DFT results

We ran r²SCAN on Zn2Ni2Ca (I4/mmm) and found that its total magnetic moment per formula unit is 0.00 μB.
When RhZr (Pnma) is calculated with r²SCAN, the total magnetic moment per formula unit is 0.00 μB.
We ran r²SCAN on Zr8VSn2 (Immm) and found that its total magnetic moment per formula unit is 0.70 μB.
When NiScP (F-43m) is calculated with r²SCAN+rVV10, the total magnetic moment per formula unit is 0.00 μB.
We ran r²SCAN on AuPtFe6 (P4/mmm) (remark: another spin order may be lower) and found that its total magnetic moment per formula unit is 17.56 μB.
We ran PBE on FeCoNi (Imm2) and found that its total magnetic moment per formula unit is 4.83 μB.
When HgCu2O4 (P-1) is calculated with r²SCAN+rVV10, the total magnetic moment per formula unit is 0.00 μB.
We ran r²SCAN+U on Co2B2O5 (P-1) and found that its total magnetic moment per formula unit is 0.00 μB.